Simulation summary

Crystal  Symmetry  System  Theory  Result
Ru2Si  P-62m, no. 189  at the lattice parameters of Co2Si  r²SCAN  frequency of the lowest Γ-point optical mode (negative values denote imaginary frequencies) 153.5 cm⁻¹
NiAlW2O8  P1, no. 1  -  r²SCAN+U  formation energy from the elements -2.26 eV per atom